Calculations on CaPt4P6 (C2/c) with DFT (r2SCAN) yield a m* of holes at 27° from the a-axis of 0.33 m₀, a m*_h,b of 0.39 m₀ and an effective mass of holes at an angle of 8° to [101] of 0.67 m₀. With DFT (r2SCAN), we obtain for Hg2BaF8 (C2) a m*_h,b of 13 m₀ and a c-axis hole effective mass of 44 m₀. With DFT (r2SCAN), we obtain for rubidium orthosilicate (P-1) a m* of holes at 8° from the a-axis of 4.0 m₀ and a m* of holes at 12° from the normal to (001) of 45 m₀. Calculations on C2H6N4NaO4P (C2/c) with r2SCAN+rVV10 yield a hole effective mass at 2° from the c axis of 3.8 m₀, a m*_h,b of 14 m₀ and a hole effective mass m_h* at 2° from the (100) normal of 17 m₀. With DFT (r2SCAN), we obtain for Na4Rh3VS8 (R-3m) an in-plane (ab) hole effective mass of 3.5 m₀. Calculations on CsNa2CrS4 (I-42m) with r2SCAN+rVV10 yield an in-plane (ab) hole effective mass of 2.9 m₀. Calculations on MgBeSi2P4 (I-4) with DFT (r2SCAN) yield an in-plane (ab) hole effective mass of 0.66 m₀ and a c-axis hole effective mass of 0.63 m₀. Calculations on ordered Mg0.5Hg0.5S (Pmc21) with DFT (r2SCAN) yield a hole effective mass along a of 0.56 m₀, a c-axis hole effective mass of 2.4 m₀ and a m*_h,b of 2.9 m₀. With r2SCAN+rVV10, we obtain for ULaSe4 (C2/m) a m* of holes at 5° from the normal to (001) of 3.8 m₀, a m* of holes at 5° from the a-axis of 5.0 m₀ and a m*_h,b of 8.3 m₀. Calculations on CoCuCl3 (C2/m) with r2SCAN+U+rVV10 yield a m*_h,b of 1.6 m₀ and a hole effective mass along a of 4.0 m₀. Calculations on Cr2Sr2O7 (C2/m) with r2SCAN+U yield a hole effective mass m_h* at 23° from the (100) normal of 23 m₀, a hole effective mass at 23° from the c axis of 41 m₀ and a m*_h,b of 47 m₀. With r2SCAN+U, we obtain for eldfellite (sodium iron(III) sulfate) a hole effective mass at 34° from the c axis of 2.0 m₀, a m*_h,b of 2.9 m₀ and a hole effective mass m_h* at 34° from the (100) normal of 14 m₀. With r2SCAN+rVV10, we obtain for TcPbBr6 (C2/m) a hole effective mass at 3° from the c axis of 0.77 m₀, a m*_h,b of 3.1 m₀ and a hole effective mass m_h* at 3° from the (100) normal of 19 m₀. With r2SCAN+rVV10, we obtain for Y2LaRb3S6 (C2/m) a hole effective mass along a of 0.77 m₀, a m*_h,b of 0.78 m₀ and a hole effective mass perpendicular to the ab plane of 4.4 m₀. Calculations on GaRbS2 (C2/c) with r2SCAN+rVV10 yield a hole effective mass along a of 1.2 m₀ and a m*_h,b of 1.2 m₀. With DFT (r2SCAN), we obtain for indium oxyfluoride (Pbcm) a m*_h,b of 0.66 m₀ and a c-axis hole effective mass of 2.6 m₀. Calculations on Rb2Sc2HfTe6 (C2/m) with r2SCAN+rVV10 yield a hole effective mass along a of 0.25 m₀, a m*_h,b of 0.26 m₀ and a hole effective mass perpendicular to the ab plane of 9.6 m₀.